First-principles data

| crystal | symmetry | case | functional | calculated VBM–CBM gap [eV] | experiment |
|---|---|---|---|---|---|
| LiYS<sub>2</sub> | P-3m1 | - | HSE06 | 2.9 | - |
| Heusler NbRu<sub>2</sub>Ga | - | - | r2SCAN+SOC | 0.0 | - |
| CuPt-ordered In<sub>2</sub>PAs | - | - | HSE06 | 0.8 | - |
| zinc blende GaSb | F-43m | cell and ions relaxed in r2SCAN+rVV10 | QSGW with the vertex | 1.1 | band gap 0.7 eV (ZnS type, 298 K) |